Computed values

According to DFT-PBEsol, MnCo<sub>2</sub>Ni (space group P3m1) has a volume of the conventional unit cell of 40.98 Å³, a number of formula units Z of 1 and a volume per atom of 10.24 Å³.